{"compound": "Ag₂CdMnBr₆", "space_group": "R3", "method": "r2SCAN+U+rVV10 shifted to the HSE06 gap", "static refractive index n(0)": 2.07, "high-frequency dielectric constant": 4.28, "refractive index n (λ = 589 nm)": 2.14, "optical anisotropy Δn in the long-wavelength limit": 0.023, "Δn(589 nm)": 0.024, "Abbe no.": 20}
{"compound": "chalcopyrite magnesium silicon arsenide (110)", "system": "outermost layer As, subsurface MgSi, from the bulk band edges", "method": "DFT-r2SCAN", "VBM depth below vacuum [eV]": 5.32}
{"compound": "GdCuO₂", "space_group": "P6₃/mmc", "system": "3 GPa", "method": "DD-r2SCANH", "total magnetic moment per atom [μB/atom]": 1.75}
{"compound": "CaMnTeO6", "space_group": "P-31c", "method": "r2SCAN+U", "compression modulus [GPa]": 117}
{"compound": "Hf7ZrO16", "space_group": "I-4m2", "system": "Hf 4f core level, reference: hafnium, in space group 194", "method": "DFT-r2SCAN", "binding energy E_B (E_VBM = 0) [eV]": 14.16, "core-level shift [eV]": -0.04, "core-level shift in the initial-state approximation [eV]": -1.93, "final-state contribution to the core-level shift [eV]": 1.89}
{"compound": "orthorhombic CsPbBr3", "space_group": "Pnma", "system": "(001) surface, ending in Br over Cs, from the bulk band edges", "method": "r2SCAN+rVV10", "VBM depth below vacuum [eV]": 6.10, "observed": "CsPbBr3 (orthorhombic perovskite, Pnma): surface ionisation energy 5.3 eV (polycrystalline film, measured in air, photoelectron spectroscopy in air)"}
{"compound": "Ag2ReCl6", "space_group": "R-3", "method": "r2SCAN+rVV10", "total magnetic moment per atom [μB/atom]": 0.00}
{"compound": "SrMgAg₂Si₂", "space_group": "P-3m1", "method": "PET-OMat-S (machine-learned potential)", "volume [Å³ per atom]": 21.1}
{"compound": "CaLaPt₄", "space_group": "C2/m", "method": "DFT-r2SCAN", "volume [Å³ per atom]": 22.3}
{"compound": "MgRu₂Sn₂", "space_group": "P4/mbm", "method": "DFT-r2SCAN", "NN Ru–Sn separation [Å]": 2.67, "NN Mg–Ru separation [Å]": 2.86}
{"compound": "Ba₂Si₃O₈ (dibarium trisilicate)", "space_group": "P2₁", "system": "(001)-plane biaxial strain: -0.75%", "method": "DFT-HSE06", "average electron effective mass [m₀]": 0.46}
{"compound": "CaMgSe₂", "space_group": "R-3m", "method": "DFT-r2SCAN", "mean Ca on-site force constant [N/m]": 83, "mean Mg on-site force constant [N/m]": 54, "mean Se on-site force constant [N/m]": 89}
{"compound": "C₇H₃BrFNO₃", "space_group": "P2₁", "method": "r2SCAN + spin-orbit coupling", "valence-band spin splitting Δ_v [meV]": 1, "conduction band spin-splitting energy [meV]": 2}
{"compound": "huntite-type yttrium gallium borate", "system": "for T = 600 K", "method": "DFT-r2SCAN", "κ_ph [W m-1 K-1]": 2.9, "phonon thermal conductivity of the isotopically pure crystal [W m-1 K-1]": 2.9, "κ_ph with boundary scattering for 100 nm grains [W m-1 K-1]": 2.7, "lattice heat diffusivity [mm²/s]": 0.79, "heat capacity at constant volume (C_v) [MJ/(m³ K)]": 3.64, "heat-capacity-weighted mean anharmonic linewidth relative to frequency (%)": 4.1}
{"compound": "amorphous Ge28Te45S17Se10", "method": "r2SCAN+rVV10", "remark": "a learned potential made the glass; this method failed its lab check; its conductivities tend to be low", "κ_AF(100 K) [W m-1 K-1]": 0.118, "κ_AF(150 K) [W m-1 K-1]": 0.124, "κ_AF(200 K) [W m-1 K-1]": 0.126, "κ_AF(250 K) [W m-1 K-1]": 0.127, "κ_AF(400 K) [W m-1 K-1]": 0.128, "κ_AF(500 K) [W m-1 K-1]": 0.129}
{"compound": "C10H12ClNO3S", "space_group": "P-1", "method": "r2SCAN+rVV10", "N 2p electron count per atom (filled states)": 4.0, "occupied N 2p band center relative to the valence band maximum [eV]": -5.41, "S 3p electron count per atom (filled states)": 1.6, "occupied S 3p band center relative to the valence band maximum [eV]": -7.43, "Cl 3p electron count per atom (filled states)": 5.0, "occupied Cl 3p band center relative to the valence band maximum [eV]": -2.71}
{"compound": "KVCl₂F₂", "space_group": "Cmmm", "method": "DFT-HSE06", "calculated E_gap [eV]": 3.16}
{"compound": "Y₈Ge₃Te₅", "space_group": "R-3m", "method": "r2SCAN+rVV10", "wavelength of the dip in reflectivity [nm]": 430, "dip reflectance [%]": 30}
{"compound": "ZnIn2Te3S", "space_group": "P1", "method": "r2SCAN+rVV10 and r2SCAN", "remark": "signs depend on the cell's orientation", "piezoelectric tensor component e11 [C/m²]": 0.03, "piezoelectric tensor component e12 [C/m²]": 0.00, "piezoelectric tensor component e13 [C/m²]": 0.01, "piezoelectric tensor component e14 [C/m²]": 0.12, "piezoelectric tensor component e15 [C/m²]": 0.00, "piezoelectric tensor component e16 [C/m²]": 0.02}
{"compound": "ZnBe2Se3", "space_group": "Cc", "system": "(010) surface, ending in ZnBeSe over Se", "method": "DFT-r2SCAN", "calculated surface band gap [eV]": 2.90}
{"compound": "PbS", "space_group": "Cmcm", "method": "DFT (LDA)", "directionally averaged hole effective mass (harmonic mean) [m₀]": 0.159, "observed": "PbS (halite, Fm-3m): hole mass 0.1 m_e (density-of-states)"}
{"compound": "ScNbIr₂Bi₂", "space_group": "Pmn2₁", "system": "for T = 600 K", "method": "DFT-r2SCAN", "cutoff frequency for 50% of the phonon heat transport in 100 nm grains [cm^-1]": 56, "cutoff frequency for 90% of the phonon heat transport in 100 nm grains [cm^-1]": 98}
{"compound": "AgAuI₂", "space_group": "C2/c", "method": "HSEsol", "calculated minimum direct band gap [eV]": 3.09, "calculated E_gap with SO coupling [eV]": 2.59, "volumetric mass density [g/cm^3]": 7.11, "energy relative to competing phases [meV per atom]": 47}
{"compound": "CuAuIn₂", "space_group": "Amm2", "method": "DFT-r2SCAN", "unscreened Drude plasma energy [eV]": 8.03, "minimum principal-axis bare plasma energy ħω_p,min [eV]": 7.89, "lowest plasmon energy ħω_pl [eV]": 10.86, "localised surface plasmon Q factor (−ε_1/ε_2) for 633 nm light": 0.93, "absorptance averaged over the solar spectrum in the opaque limit [%]": 19, "VLT (10 nm film) [%]": 18}
{"compound": "MgIn2N2", "space_group": "R-3m", "method": "r2SCAN shifted to the HSE06 gap", "index of refraction at 589 nm for light polarized perpendicular to the c-axis": 2.96, "refractive index n in the crystallographic c direction at λ = 589 nm": 3.25}
{"compound": "beta-aluminium fluoride (001)", "system": "outermost layer half a layer of F, subsurface F and Al", "method": "DFT-r2SCAN", "outward relaxation of surface F atoms relative to the slab center [Å]": 0.02}
{"compound": "Cr3Te2S2", "space_group": "C2/m", "method": "DFT-r2SCAN", "compression modulus [GPa]": 63}
{"compound": "ScSiS₃", "space_group": "R-3", "method": "r2SCAN+rVV10", "volumetric mass density [g/cm^3]": 2.65, "E_coh [eV atom⁻¹]": 5.06}
{"compound": "YP₅O₁₄ (yttrium pentaphosphate)", "space_group": "P1", "method": "r2SCAN shifted to the HSE06 gap", "static refractive index n(0)": 1.60, "high-frequency dielectric constant": 2.56, "refractive index n (λ = 589 nm)": 1.61, "optical anisotropy Δn in the long-wavelength limit": 0.018, "Δn(589 nm)": 0.019, "Abbe no.": 79}
{"compound": "Ba3Ag3Au2", "space_group": "Cmcm", "method": "DFT-r2SCAN", "average Ba Bader charge [e]": 1.27, "average Ag Bader charge [e]": -0.62, "average Au Bader charge [e]": -0.98}
{"compound": "LaSb₃O₉", "space_group": "Cmcm", "system": "F at the O position, 8f site at (0, 0.16, 0.62), most favorable growth conditions for the defect", "method": "r2SCAN with HSE06 band edges", "remark": "further charges may be stable", "defect formation energy at the valence band maximum (q = +1) [eV]": -1.60, "defect formation energy at the valence band maximum (q = -1) [eV]": 4.94}
{"compound": "YNb₂Ga₂", "space_group": "I4/mmm", "method": "DFT-r2SCAN", "interband ε_2 at 3 eV": 21, "interband ε_2 at 5 eV": 8.0}